{"compound": "cubic CdIn2S4", "method": "B3LYP", "unit cell volume (56 atoms) [Å³]": 1357, "volume per atom [Å³]": 24.23}